Within DFT (r2SCAN), La2IrPd3Sb4 (lanthanum iridium palladium antimonide) [#115] is found to have a convex hull distance ΔE_hull of 67 meV/atom, an E_coh per atom of 4.61 eV per atom, an electronic DOS g(E_F) of 0.44 per eV per atom, an unrenormalised electronic heat capacity coefficient of 10.4 mJ/(mol K²), a ρ of 9.32 g/cm³ and a formation energy E_f calculated with spin–orbit coupling (SOC) of -0.857 eV per atom.
Within DFT (r2SCAN), Ca8Mg2Sn [Immm] is found to have a convex hull distance ΔE_hull of 94 meV/atom, an E_coh per atom of 2.27 eV per atom, an electronic DOS g(E_F) of 0.66 per eV per atom, an unrenormalised electronic heat capacity coefficient of 17.2 mJ/(mol K²), a ρ of 2.06 g/cm³ and a formation energy E_f calculated with spin–orbit coupling (SOC) of -0.151 eV per atom.
Within DFT (r2SCAN), Fe2Ni3Rh3 [Pmmm] is found to have a convex hull distance ΔE_hull of 20 meV/atom, an E_coh per atom of 5.06 eV per atom, an electronic DOS g(E_F) of 0.65 per eV per atom, an unrenormalised electronic heat capacity coefficient of 12.16 mJ/(mol K²) and a ρ of 10.03 g/cm³.
Within DFT (r2SCAN), Sr2PtCu3Sn4 intermetallic [#115] is found to have a convex hull distance ΔE_hull of 45 meV/atom, an E_coh per atom of 3.86 eV per atom, an electronic DOS g(E_F) of 0.41 per eV per atom, an unrenormalised electronic heat capacity coefficient of 9.6 mJ/(mol K²), a ρ of 7.67 g/cm³ and a formation energy E_f calculated with spin–orbit coupling (SOC) of -0.457 eV per atom.
V10Ge6B [#162] was studied in DFT (r2SCAN), where its convex hull distance ΔE_hull equals 0.0 meV/atom, its E_coh per atom equals 4.96 eV per atom, its electronic DOS g(E_F) equals 0.63 per eV per atom, its unrenormalised electronic heat capacity coefficient equals 25.2 mJ/(mol K²) and its ρ equals 7.09 g/cm³.
PrNi5Sn intermetallic [#194] was studied in DFT (r2SCAN), where its convex hull distance ΔE_hull equals 16 meV/atom, its electronic DOS g(E_F) equals 0.67 per eV per atom, its unrenormalised electronic heat capacity coefficient equals 11.13 mJ/(mol K²), its ρ equals 8.98 g/cm³, its net magnetisation without the 4f contribution equals 0.00 μB per formula unit and its formation energy E_f calculated with spin–orbit coupling (SOC) equals -0.274 eV per atom.
BaPt2P2 (barium platinum phosphide) [#139] was studied in DFT (r2SCAN), where its convex hull distance ΔE_hull equals 124 meV/atom, its E_coh per atom equals 4.96 eV per atom, its electronic DOS g(E_F) equals 0.48 per eV per atom, its unrenormalised electronic heat capacity coefficient equals 5.60 mJ/(mol K²), its ρ equals 9.40 g/cm³ and its formation energy E_f calculated with spin–orbit coupling (SOC) equals -0.910 eV per atom.
Zr3TiC2Sb2 [#156] was studied in DFT (r2SCAN), where its convex hull distance ΔE_hull equals 55 meV/atom, its E_coh per atom equals 6.11 eV per atom, its electronic DOS g(E_F) equals 0.54 per eV per atom, its unrenormalised electronic heat capacity coefficient equals 10.16 mJ/(mol K²), its ρ equals 7.09 g/cm³ and its formation energy E_f calculated with spin–orbit coupling (SOC) equals -0.853 eV per atom.
Within DFT (r2SCAN), CaYSeS [#160] is found to have a convex hull distance ΔE_hull of 50 meV/atom, an E_coh per atom of 5.17 eV per atom, an electronic DOS g(E_F) of 0.36 per eV per atom, an unrenormalised electronic heat capacity coefficient of 3.36 mJ/(mol K²) and a ρ of 4.28 g/cm³.
CuAg9 intermetallic [#65] was studied in DFT (r2SCAN), where its convex hull distance ΔE_hull equals 40 meV/atom, its E_coh per atom equals 2.93 eV per atom, its electronic DOS g(E_F) equals 0.28 per eV per atom, its unrenormalised electronic heat capacity coefficient equals 6.5 mJ/(mol K²) and its ρ equals 10.26 g/cm³.
MgCoIrAl intermetallic [#216] was studied in DFT (r2SCAN), where its convex hull distance ΔE_hull equals 88 meV/atom, its E_coh per atom equals 4.77 eV per atom, its electronic DOS g(E_F) equals 0.26 per eV per atom, its unrenormalised electronic heat capacity coefficient equals 2.44 mJ/(mol K²), its ρ equals 9.32 g/cm³ and its formation energy E_f calculated with spin–orbit coupling (SOC) equals -0.468 eV per atom.
ZrTi2Ni6 intermetallic [#2] was studied in DFT (r2SCAN), where its convex hull distance ΔE_hull equals 109 meV/atom, its E_coh per atom equals 5.12 eV per atom, its electronic DOS g(E_F) equals 0.61 per eV per atom, its unrenormalised electronic heat capacity coefficient equals 12.96 mJ/(mol K²) and its ρ equals 7.75 g/cm³.